* TiSe3 in Cmcm, no. 63, in the unit cell of TiS3: r2SCAN+D3(BJ) average nearest-neighbor distance ⟨d_NN⟩ 2.471 angstrom, average distance from the Se site to its first coordination shell 2.544 angstrom
* VPd5 in Cmmm, no. 65, (010) face, film 11.4 angstroms in thickness: r²SCAN average nearest-neighbor distance ⟨d_NN⟩ 2.682 angstrom, vertical distance between the film's topmost and bottommost nuclei 9.550 angstrom, min. internuclear distance 2.660 angstrom
* TaRh2Ru in P4/mmm, no. 123, in the unit cell of TaRh2Ni: r²SCAN average nearest-neighbor distance ⟨d_NN⟩ 2.667 angstrom, mean distance d_avg of the 12 nearest atoms from the Ru site 2.686 angstrom
* ZrV2Te6 in C2/m, no. 12, atomically thin sheet, 1 layer thick: r2SCAN+D3(BJ) average nearest-neighbor distance ⟨d_NN⟩ 2.734 angstrom, thickness between the outermost atoms 3.602 angstrom, cell length a 3.838 angstrom, b-axis lattice constant 19.09 angstrom
* Mg2SSe in R-3m, no. 166, -3% biaxial strain parallel to (0001), zero out-of-plane strain: r²SCAN average nearest-neighbor distance ⟨d_NN⟩ 2.594 angstrom, shortest S–X distance (X in the first shell) 2.577 angstrom, longest S bond length in the first coordination shell 2.577 angstrom